At the HSE06 + spin-orbit coupling level, the AlSb/AlAs0.1875Sb0.8125 heterojunction, coherently strained to (001)-oriented GaSb shows a conduction band discontinuity ΔEc (positive if higher in the second layer) of -0.113 eV, a valence band discontinuity ΔEv (positive if higher in the first layer) of 0.098 eV, a calculated band gap of the first layer of 1.456 eV and a calculated band gap of the second layer of 1.441 eV.
According to r²SCAN, the (01-11) surface of Tm2Zn17 in R-3m has a surface energy per unit area of 1.25 J/m2.
At the r²SCAN and r²SCAN+rVV10 level, SrCuSbSe3 in P21/m, No. 11 shows an ωLO,max of 203 1/cm.
At the r²SCAN level, Y6ZnIn2 in P-62m shows a rigidity modulus of 33.9 GPa, a Young's modulus E of 84.5 GPa, a Poisson's ratio of 0.25, a mass per unit volume of 5.35 g/cm³, a bulk modulus −V(∂P/∂V) of 55.5 GPa and an AU of 0.36.
According to r²SCAN+U, Tl2NiRh3F12 in R-3m, No. 166 has an avg. Bader vol. (Tl) of 34.1 Å^3, an avg. Bader vol. (Ni) of 8.6 Å^3, an avg. Bader vol. (Rh) of 12.9 Å^3 and an avg. Bader vol. (F) of 13.8 Å^3.
At the r²SCAN+rVV10 level, Ba2RhZn in R3m, No. 160 shows an absorption cross section per unit volume of a small sphere in water from 400 to 700 nm of 23 μm²/μm³ and an absorption cross section per unit volume of a small sphere in water from 700 to 1350 nm of 8.7 μm²/μm³.
According to r²SCAN+rVV10, amorphous Si0.59Al0.41Ox (remark: a learned potential made the glass; this method failed its lab check; its conductivities tend to be low) has a vibrational thermal conductivity at 600 K in the Allen–Feldman model of 1.13 W/m·K.
According to r²SCAN, Sc5Mg4Rh in P4/mmm, No. 123 has a Sc 3d orbital occupancy per atom of 2.0, a band center ε_3d − EF of occupied Sc states of -1.20 eV, a Rh 4d orbital occupancy per atom of 8.5 and a band center ε_4d − EF of occupied Rh states of -2.84 eV.
At the HSE06+BSE level, BClBrI in P21/m, No. 11 (under an applied pressure of 3 GPa) shows a binding energy E_bind of the lowest momentum-direct exciton of 1.443 eV, an optical gap (lowest bright exciton) of 3.490 eV and a BSE refractive index at 589 nm of 2.150.
At the r²SCAN level, Zr5Sn3Si in P63/mcm, No. 193 shows a R(450 nm) of 46 %, a R(550 nm) of 50 %, a R(633 nm) of 53 % and a R(650 nm) of 52 %.
At the r²SCAN+rVV10 level, a tetragonal PbTiO3(100)/cubic GaAs(100) stack, lattice match 2 shows an ideal work of separation (W_sep) of 1.25 J/m2, a d_min (film–substrate) of 1.88 Å and an interfacial dipole of -0.431 eV.
At the r²SCAN+rVV10 level, LaCrSb3 in Pbcm shows an avg. Bader vol. (La) of 23.0 Å^3, an avg. Bader vol. (Cr) of 13.0 Å^3 and an avg. Bader vol. (Sb) of 31.1 Å^3.